Computed values

| formula | space group | case | functional | remark | calculated bandgap energy [eV] | lab value |
|---|---|---|---|---|---|---|
| RuCdKCl$_{6}$ | P312, trigonal | - | HSE06 | - | 2.06 | - |
| HfMoSe2Te2 | P-3m1 | on the lattice of HfZrSe2Te2 | optB88-vdW | - | 0.00 | - |
| AlCuNi | Imma, orthorhombic | at 1.5 GPa | HSE06 | - | 0.00 | - |
| AlGaSc$_{2}$N$_{4}$ | P4/mmm, tetragonal | at 7.5 GPa | HSE06 | - | 1.74 | - |
| chalcopyrite silver indium selenide | I$\bar{4}$2d, tetragonal | +0.8% uniaxial strain along [001] | B1WC | - | 0.86 | unstrained AgInSe2 (chalcopyrite, I-42d): band gap 1.24 eV |
| CaIrO3-type zinc metagermanate | - | - | N12-SX | doubtful | 3.77 | - |
| VCs$_{2}$Te$_{2}$S | C2/m, monoclinic | - | HSE06 | - | 1.92 | - |
| CuAuF$_{6}$ | R$\bar{3}$, rhombohedral | - | LDA | doubtful: the gap is so narrow that the bands may be crossed or inverted | 0.10 | - |
| Ni$_{2}$ScLaSi$_{4}$ | Amm2, orthorhombic | - | r2SCAN | - | 0.00 | - |
| Ga$_{2}$CuIr$_{2}$CrTi$_{2}$ | P$\bar{4}$m2, tetragonal | - | vdW-DF | - | 0.00 | - |
| SbSeBr | P63mc | - | GW (G0W0 from LDA) | - | 1.32 | SbSeBr (Pnma): band gap 1.92 eV (single crystal, photoconductivity spectrum) |
| GaN | Fm-3c | - | HSE06 | - | 3.26 | GaN (hexagonal, P63mc): band gap 3.44 eV (298 K) |
| SrSeF$_{6}$ | R$\bar{3}$m, rhombohedral | - | HSE06 | - | 5.29 | - |
| Sn$_{3}$Ba$_{3}$N$_{4}$ | C2, monoclinic | no spin | r2SCAN | - | 0.00 | - |
| InYS$_{3}$ | R$\bar{3}$, rhombohedral | - | HSE06 | - | 2.80 | - |
| MnAu2Zn8 | Immm | - | r2SCAN | - | 0.00 | - |
| Ta$_{2}$Ag$_{3}$Cs$_{6}$SbTe$_{8}$Se$_{4}$ | Fddd, orthorhombic | - | r2SCAN+rVV10 | - | 0.28 | - |
| Mg$_{2}$CaSrSi$_{2}$ | P$\bar{3}$m1, trigonal | - | HSE06 | - | 0.00 | - |
| Tl3YCl6 | C2 | - | HSE06 | - | 4.63 | - |
| CaPdTe | F-43m | - | QSGW | - | 0.90 | - |
| SiSn | P6$_{3}$mc, hexagonal | - | LDA | doubtful: the gap is so narrow that the bands may be crossed or inverted | 0.13 | - |
| Al$_{2}$Co$_{3}$Nb | P4/mmm, tetragonal | - | r2SCAN | - | 0.00 | - |
| PdMoTiHf | P4mm, tetragonal | (110)-oriented surface, 9.1 Å film | mBEEF | - | 0.00 | - |
| AlGaAg$_{2}$Te$_{4}$ | I$\bar{4}$, tetragonal | - | GW (G0W0 from r2SCAN) | - | 1.77 | - |